Simulation summary

MACE-MPA-0 (machine-learned potential) run on Ga7P2As2Sb3 (R3m, #160) finished: bulk elastic modulus = 55 GPa
r2SCAN+U run on zinc tin vanadium fluoride (ZnSnVF6) (P-31c, #163) finished: Pugh's ratio B/G = 3.48, longitudinal sound velocity v_L = 4.77 km/s, transverse elastic wave velocity v_t = 2.18 km/s, mean acoustic wave velocity = 2.45 km/s, Θ_D = 301 K, κ_min = 0.86 W/mK
rVV10 run on VF2Cl2 (P2/c, #13), pressure: 1.5 GPa finished: lowest optical phonon frequency at Γ (imaginary shown as negative) = 58.54 cm⁻¹
DFT (r2SCAN) run on Sr6Pt(CN2)2N3(010) (P21212, #18), terminated by N over C, N and Sr, from the bulk band edges finished: surface electron affinity (EA) = 2.88 eV
DFT (r2SCAN) run on Mg3IrAg2In3 intermetallic (P-62m, #189) finished: In 5p electron count per atom (filled states) = 2.7, band center ε_5p − E_F of occupied In states = -3.22 eV
DFT-LDA run on silver copper sulfide (Ag3CuS2) (R-3m, #166) finished: electron band mass = 0.39 m0
DFT (r2SCAN) run on Cu6Au5Zn (Immm) finished: interband part of Im ε(ω) at a photon energy of 0.5 eV = 54, interband part of Im ε(ω) at a photon energy of 0.75 eV = 21, interband part of Im ε(ω) at a photon energy of 1 eV = 8.8, interband part of Im ε(ω) at a photon energy of 1.25 eV = 4.4, interband part of Im ε(ω) at a photon energy of 1.5 eV = 2.6, interband part of Im ε(ω) at a photon energy of 2 eV = 5.4
DFT (r2SCAN) run on CrMo3 (Fm-3m), at 5 GPa finished: Poisson's ratio from the Hill-averaged bulk and shear moduli = 0.301, longitudinal sound velocity v_l (polycrystalline) = 6.883 km/s, polycrystalline transverse sound velocity = 3.673 km/s, Debye temperature (elastic) = 502.5 K
DFT (r2SCAN) run on La2Au3Ga4Sn intermetallic (P-4m2, #115) finished: real permittivity ε′ at 633 nm = -2.0, ε_2 at 633 nm = 23
DFT (r2SCAN) run on SrRhIr (Fd-3m), random alloy finished: mixing energy = -4.4 meV per atom, mixing enthalpy interaction parameter = -0.027 eV per shared site, net spin moment m_s = 0.18 μ_B/atom, theoretical density = 11.14 g cm⁻³, excess volume relative to Vegard's law = 0.0 %
DFT (r2SCAN) run on MgPdF6 (P-31c), at 300 K finished: size of cubic forces relative to harmonic forces in per cent for classical thermal motion = 16, 4ph percentage of the scattering rate of heat-carrying modes = 7, percent of lattice heat conduction due to interband phonon tunneling = 6
PBEsol+DMFT at 600 K with a fixed double counting, paramagnetic run on chromium nickel phosphide (CrNiP) (Pnma, #62) finished: DMFT-calculated electronic gap of the paramagnet = 0.0 eV, largest equal-time local moment ⟨m_z²⟩^(1/2) from dynamical mean-field theory (DMFT) = 3.06 μ_B, largest long-time local moment (z component, paramagnetic DMFT) = 2.53 μ_B
r2SCAN+rVV10 run on amorphous 55La2O3-45ZrO2 (mol%) (remark: a learned potential made the glass) finished: electronic dielectric constant = 4.34, static permittivity ε_s = 25.6
DFT (r2SCAN) run on BaSr4Ca4 intermetallic (I4/mmm, #139) (remark: metallic, and in good metals electrons carry most of the heat) finished: Pugh's ratio B/G = 1.87, longitudinal sound velocity v_L = 3.14 km/s, transverse elastic wave velocity v_t = 1.75 km/s, mean acoustic wave velocity = 1.95 km/s, Θ_D = 156 K, κ_min = 0.27 W/mK
DFT (r2SCAN) run on GaO (Imm2), +1% uniaxial strain along [010] finished: lowest optical phonon frequency at Γ (imaginary shown as negative) = 134.4 cm⁻¹, mean electronic dielectric constant ε_∞ = 4.114, direction-averaged n(0) = 2.028
r2SCAN with HSE06 band edges run on Be2GeSiP4 (I-4, #82), aluminum dopant on a silicon site finished: (0/1−) CTL above the VBM = 0.06 eV, (0/1−) CTL below the CBM = 1.52 eV
r2SCAN+D3(BJ) run on Ga8Se3S5 (P1, #1), neutral gallium vacancy (site 2 of 8), 32-atom host supercell finished: average outward breathing displacement of the defect's nearest neighbours = -0.195 angstrom, maximum change in position of a host atom = 1.426 angstrom
DFT (r2SCAN) run on calcium platinum aluminum silicide (Ca2Pt7AlSi3) (I-4m2, #119) finished: interband part of Im ε(ω) at a photon energy of 0.5 eV = 30, interband part of Im ε(ω) at a photon energy of 0.75 eV = 37, interband part of Im ε(ω) at a photon energy of 1 eV = 32, interband part of Im ε(ω) at a photon energy of 1.25 eV = 32, interband part of Im ε(ω) at a photon energy of 1.5 eV = 32, interband part of Im ε(ω) at a photon energy of 2 eV = 25
r2SCAN+rVV10 run on P-4m2 AlInP2(112) [zincblende (110)]/Pm-3m rubidium calcium fluoride (110) finished: work per unit area to separate the interface into two free surfaces = 1.01 J m⁻², smallest cross-interface atomic separation = 1.75 angstrom, interface dipole barrier = 1.01 eV
DFT (r2SCAN) run on Ti4Ta2C3P3 (C2/c) finished: EFG V_zz (Ta) = -1.42 ×10²¹ V/m², Ta quadrupolar asymmetry parameter η_Q = 0.80, magnitude of C_Q(Ta) = 109 MHz, Ta NQR frequency ν_NQR (highest line) = 21.7 MHz
DFT (PBEsol) run on B7P2As3Sb2 (R3m, #160), (11-20) biaxial strain, ε_∥ = +3.6%, ε_⊥ = 0 (remark: doubtful: two programs disagree under PBEsol) finished: E_strain = 37.41 meV per atom
hybrid DFT (HSE06) run on MgCu2HfTe4 (I-42m), -3% biaxial strain in the (001) plane finished: calculated E_g (direct) = 1.576 eV
DFT (r2SCAN) run on cesium sodium vanadium oxide (Cs2NaVO4) (P21/m, #11) finished: stiffness matrix element C11 = 64.6 GPa, stiffness matrix element C12 = 12.2 GPa, stiffness matrix element C13 = 28.7 GPa, stiffness matrix element C22 = 72.2 GPa, stiffness matrix element C23 = 21.6 GPa, stiffness matrix element C33 = 63.5 GPa
r2SCAN+rVV10 run on TeSe3O (P1, #1), calculated at 300 K finished: lattice thermal conductivity (κ_l) along [100] = 0.61 W/mK, lattice thermal conductivity along [010] = 0.70 W/mK, κ_L along c = 0.55 W/mK